First-principles data

Task: estimate the r²SCAN result for Ca₃TiTa₃N₈ (R-3m, no. 166).
Answer: Ti–N nearest-neighbor distance 2.10 Å, Ta–N nearest-neighbor distance 2.11 Å and Ca–N nearest-neighbor distance 2.40 Å

Q: What does r²SCAN give for Zr₄CN₃ (R-3m, no. 166)?
A: The Zr–N nearest-neighbor distance is 2.29 Å and the Zr–C nearest-neighbor distance is 2.30 Å.

Q: What does r2SCAN+rVV10 give for Fr₂NbI₂Br₄ (I4/mmm, no. 139)?
A: The Nb–Br nearest-neighbor distance is 2.58 Å, the Nb–I nearest-neighbor distance is 2.83 Å and the Fr–Br nearest-neighbor distance is 3.93 Å.

Q: What does r2SCAN+U+rVV10 give for NaMnInCl₄ (P2₁/m, no. 11)?
A: The Mn–Cl nearest-neighbor distance is 2.35 Å, the Na–Cl nearest-neighbor distance is 2.78 Å and the In–Cl nearest-neighbor distance is 2.97 Å.

Q: What does r2SCAN+rVV10 give for RaAuAmSe₃ (Cmcm, no. 63)?
A: The Au–Se nearest-neighbor distance is 2.60 Å, the Am–Se nearest-neighbor distance is 2.90 Å and the Ra–Se nearest-neighbor distance is 3.33 Å.

Task: estimate the r²SCAN result for BaPdPtIn₅ (Imm2, no. 44).
Answer: Pd–In nearest-neighbor distance 2.59 Å, Pt–In nearest-neighbor distance 2.62 Å and Ba–Pt nearest-neighbor distance 3.63 Å

Task: estimate the r²SCAN result for LiSmSn (P6₃mc, no. 186).
Answer: Li–Sn nearest-neighbor distance 2.73 Å and Li–Sm nearest-neighbor distance 3.16 Å

Q: What does r2SCAN+rVV10 give for C₇H₆ClN₅Zn (P2₁/c, no. 14)?
A: The C–H nearest-neighbor distance is 1.08 Å, the nearest-neighbour N–N distance is 1.29 Å, the C–N nearest-neighbor distance is 1.33 Å, the nearest-neighbour C–C distance is 1.38 Å, the Zn–N nearest-neighbor distance is 1.98 Å and the Zn–Cl nearest-neighbor distance is 2.20 Å.

Task: estimate the r2SCAN+U result for Sr2V3O8(OH) (P21/m).
Answer: O–H nearest-neighbor distance 0.99 Å, V–O nearest-neighbor distance 1.67 Å and Sr–O nearest-neighbor distance 2.52 Å

Task: estimate the r2SCAN+rVV10 result for Tl₃ScPa₂Te₆ (C2/m, no. 12).
Answer: Sc–Te nearest-neighbor distance 2.97 Å, Pa–Te nearest-neighbor distance 3.10 Å and Tl–Te nearest-neighbor distance 3.38 Å

Task: estimate the r2SCAN+rVV10 result for ZnInAlSe₄ (I-4, no. 82).
Answer: Al–Se nearest-neighbor distance 2.40 Å, Zn–Se nearest-neighbor distance 2.46 Å and In–Se nearest-neighbor distance 2.59 Å

Q: What does r²SCAN give for orthorhombic europium(II) orthosilicate?
A: The Si–O nearest-neighbor distance is 1.62 Å and the Eu–O nearest-neighbor distance is 2.39 Å.

Task: estimate the r²SCAN result for KNiU₂S₄ (Cmcm, no. 63).
Answer: Ni–S nearest-neighbor distance 2.26 Å, U–S nearest-neighbor distance 2.67 Å and K–S nearest-neighbor distance 3.14 Å

Task: estimate the r²SCAN result for HfRhZn2 (Pmmn).
Answer: Rh–Zn nearest-neighbor distance 2.64 Å and Hf–Rh nearest-neighbor distance 2.69 Å

Task: estimate the r²SCAN result for Ir₂VSi (P4/mmm, no. 123).
Answer: Ir–Si nearest-neighbor distance 2.48 Å and Ir–V nearest-neighbor distance 2.77 Å

Q: What does r²SCAN give for V₂SiO₇ (P6₃/m, no. 176)?
A: The V–O nearest-neighbor distance is 1.69 Å and the Si–O nearest-neighbor distance is 1.77 Å.

Q: What does r2SCAN+U+rVV10 give for RbAgMoBr₆ (C2/c, no. 15)?
A: The Mo–Br nearest-neighbor distance is 2.58 Å, the Ag–Br nearest-neighbor distance is 2.63 Å and the Rb–Br nearest-neighbor distance is 3.36 Å.

Task: estimate the r²SCAN result for Ba₂CaIrO₆ (Fm-3m, no. 225).
Answer: Ir–O nearest-neighbor distance 1.93 Å, Ca–O nearest-neighbor distance 2.26 Å and Ba–O nearest-neighbor distance 2.96 Å

Task: estimate the r²SCAN result for Ba4Sr5 (P63/mcm).
Answer: Ba–Sr nearest-neighbor distance 4.01 Å, nearest-neighbour Ba–Ba distance 4.20 Å and nearest-neighbour Sr–Sr distance 4.20 Å

Task: estimate the r²SCAN result for Fe2CoPt9 (P4/mmm).
Answer: Fe–Pt nearest-neighbor distance 2.72 Å, Co–Pt nearest-neighbor distance 2.74 Å and nearest-neighbour Pt–Pt distance 2.74 Å

Task: estimate the r²SCAN result for NiAu₅Ga₄ (C2/m, no. 12).
Answer: Ni–Ga nearest-neighbor distance 2.40 Å and Au–Ga nearest-neighbor distance 2.59 Å

Task: estimate the r²SCAN result for CaMgPtSn (Cmc2₁, no. 36).
Answer: Mg–Pt nearest-neighbor distance 2.71 Å, Pt–Sn nearest-neighbor distance 2.72 Å and Ca–Pt nearest-neighbor distance 2.93 Å

Task: estimate the r²SCAN result for BaCuIn₃ (I4mm, no. 107).
Answer: Cu–In nearest-neighbor distance 2.66 Å and Ba–In nearest-neighbor distance 3.55 Å

Task: estimate the r2SCAN+rVV10 result for Rb₂PbCl₄ (Pbam, no. 55).
Answer: Pb–Cl nearest-neighbor distance 2.84 Å and Rb–Cl nearest-neighbor distance 3.21 Å

Q: What does r2SCAN+rVV10 give for Rb₂NaAsBr₆ (P2₁/c, no. 14)?
A: The As–Br nearest-neighbor distance is 2.65 Å, the Na–Br nearest-neighbor distance is 2.88 Å and the Rb–Br nearest-neighbor distance is 3.40 Å.

Q: What does r²SCAN give for Ba₃CuIn₂ (C2/c, no. 15)?
A: The Cu–In nearest-neighbor distance is 2.64 Å and the Ba–Cu nearest-neighbor distance is 3.37 Å.

Q: What does r2SCAN+rVV10 give for Au₂UI₈ (P-1, no. 2)?
A: The Au–I nearest-neighbor distance is 2.65 Å and the U–I nearest-neighbor distance is 2.89 Å.

Q: What does r2SCAN+rVV10 give for Mg5SnCl12 (C2/m)?
A: The Mg–Cl nearest-neighbor distance is 2.50 Å and the Sn–Cl nearest-neighbor distance is 2.80 Å.

Q: What does r2SCAN+rVV10 give for KLiNpCl₅ (C2/c, no. 15)?
A: The Li–Cl nearest-neighbor distance is 2.35 Å, the Np–Cl nearest-neighbor distance is 2.73 Å and the K–Cl nearest-neighbor distance is 3.08 Å.

Task: estimate the r²SCAN result for YNiSi (I4₁md, no. 109).
Answer: Ni–Si nearest-neighbor distance 2.28 Å and Y–Ni nearest-neighbor distance 2.98 Å

Q: What does r2SCAN+rVV10 give for CsRbMgBr₄ (P2₁/m, no. 11)?
A: The Mg–Br nearest-neighbor distance is 2.46 Å, the Rb–Br nearest-neighbor distance is 3.42 Å and the Cs–Br nearest-neighbor distance is 3.58 Å.

Q: What does r2SCAN+U+rVV10 give for AgNi2I6 (P-31m)?
A: The Ni–I nearest-neighbor distance is 2.76 Å and the Ag–I nearest-neighbor distance is 2.91 Å.